Simulation summary

We ran DFT (r2SCAN) on Ti5MnIr6 (space group P2/m) and found that its log moment slope with log volume is 0.57 and its hydrostatic bulk modulus is 234 GPa.

When CuPtCoTi (space group Pmmm, orthorhombic) is calculated with DFT (r2SCAN), the log moment slope with log volume is 10.3 and the hydrostatic bulk modulus is 171 GPa.

When SnPdCuS₄ (space group Imma, orthorhombic) is calculated with DFT (r2SCAN), the log moment slope with log volume is 5.39 and the hydrostatic bulk modulus is 90.0 GPa.

We ran DFT (r2SCAN) on Ti5In4 (space group I4/mmm) and found that its log moment slope with log volume is 5.89 and its hydrostatic bulk modulus is 95.8 GPa.

We ran DFT (r2SCAN) on YAg3Ti4O12 (space group Im-3) and found that its log moment slope with log volume is 0.34 and its hydrostatic bulk modulus is 213 GPa.

When PbPdCe (space group P6̄2m, hexagonal) is calculated with DFT (r2SCAN), the log moment slope with log volume is 0.22 and the hydrostatic bulk modulus is 81.0 GPa.

When InPdTi (space group Cmcm, orthorhombic) is calculated with DFT (r2SCAN), the log moment slope with log volume is 2.39 and the hydrostatic bulk modulus is 123 GPa.

When Pr2Mn3Cu9P7 (space group P-6) is calculated with DFT (r2SCAN) (remark: 4f moments left out), the log moment slope with log volume is 0.42 and the hydrostatic bulk modulus is 115 GPa.

We ran DFT (r2SCAN) on Ga₅Co₁₁Mn₄ (space group R3̄m, rhombohedral) and found that its log moment slope with log volume is 0.88 and its hydrostatic bulk modulus is 182 GPa.

We ran DFT (r2SCAN) on ZrTiZn4 (space group F-43m) and found that its log moment slope with log volume is 0.33 and its hydrostatic bulk modulus is 115 GPa.

We ran r²SCAN+rVV10 on CrMn₃Te₈ (space group R3̄m, rhombohedral) and found that its log moment slope with log volume is 0.45 and its hydrostatic bulk modulus is 27.8 GPa.

When Zn₃CoY₂ (space group Cm, monoclinic) is calculated with DFT (r2SCAN), the log moment slope with log volume is 0.74 and the hydrostatic bulk modulus is 69.9 GPa.

When Ba6PdAg (space group R-3) is calculated with DFT (r2SCAN), the log moment slope with log volume is 0.11 and the hydrostatic bulk modulus is 12.2 GPa.

When Cr₅W (space group Cmmm, orthorhombic) is calculated with DFT (r2SCAN), the log moment slope with log volume is 2.21 and the hydrostatic bulk modulus is 141 GPa.

When RuNi₄Y₂Ge₃ (space group P4̄m2, tetragonal) is calculated with DFT (r2SCAN), the log moment slope with log volume is 1.86 and the hydrostatic bulk modulus is 141 GPa.

When Hf4Fe3Ru (space group P4/mmm) is calculated with DFT (r2SCAN), the log moment slope with log volume is 3.59 and the hydrostatic bulk modulus is 169 GPa.

When MnFeSn4 (space group I4/mcm) is calculated with DFT (r2SCAN), the log moment slope with log volume is 0.91 and the hydrostatic bulk modulus is 67.7 GPa.

When C14 Co₂Mg is calculated with DFT (r2SCAN), the log moment slope with log volume is 0.63 and the hydrostatic bulk modulus is 121 GPa.

When Fe6NiPt (space group Cmmm) is calculated with DFT (r2SCAN), the log moment slope with log volume is 0.46 and the hydrostatic bulk modulus is 188 GPa.

We ran DFT (r2SCAN) on Fe₃Tb₂Si₅ (space group P4/mnc, tetragonal) (remark: 4f moments left out) and found that its log moment slope with log volume is 6.21 and its hydrostatic bulk modulus is 139 GPa.

We ran DFT (r2SCAN) on Ni3CuO (space group Pm-3m) and found that its log moment slope with log volume is 6.06 and its hydrostatic bulk modulus is 174 GPa.

We ran DFT (r2SCAN) on Ni₃Co (space group P6₃/mmc, hexagonal) and found that its log moment slope with log volume is 0.53 and its hydrostatic bulk modulus is 220 GPa.

We ran DFT (r2SCAN) on Fe₈MnY₃ (space group R3m, rhombohedral) and found that its log moment slope with log volume is 0.77 and its hydrostatic bulk modulus is 93.3 GPa.

We ran DFT (r2SCAN) on SrBi4Cu3O12 (space group Im-3) and found that its log moment slope with log volume is -0.98 and its hydrostatic bulk modulus is 147 GPa.

When CaScAs (space group I4/mmm) is calculated with DFT (r2SCAN), the log moment slope with log volume is 0.27 and the hydrostatic bulk modulus is 59.6 GPa.

When MgSc₂N (space group P6₃/mmc, hexagonal) is calculated with DFT (r2SCAN), the log moment slope with log volume is 0.16 and the hydrostatic bulk modulus is 78.3 GPa.

When SrMnZnP (space group P4/nmm) is calculated with r²SCAN+rVV10, the log moment slope with log volume is 0.56 and the hydrostatic bulk modulus is 47.5 GPa.

When MnZnCu₂S₄ (space group I4̄2m, tetragonal) is calculated with DFT (r2SCAN), the log moment slope with log volume is 0.98 and the hydrostatic bulk modulus is 76.1 GPa.

When Pd₅Fe (space group R32, rhombohedral) is calculated with DFT (r2SCAN), the log moment slope with log volume is 0.09 and the hydrostatic bulk modulus is 185 GPa.

We ran DFT (r2SCAN) on Zn₄Zr₅ (space group P6₃/mcm, hexagonal) and found that its log moment slope with log volume is 6.47 and its hydrostatic bulk modulus is 101 GPa.

We ran r²SCAN+rVV10 on Ta₃RuS₈ (space group Imm2, orthorhombic) and found that its log moment slope with log volume is 1.74.

When Nb₃Ba₄O₁₂ (space group P6₃mc, hexagonal) is calculated with DFT (r2SCAN), the log moment slope with log volume is 0.18 and the hydrostatic bulk modulus is 97.7 GPa.